First-principles data

According to r2SCAN, LaNiSi2 in R3m, No. 160 has a unit-cell volume (hexagonal axes, 12 atoms) of 224.1 Å³.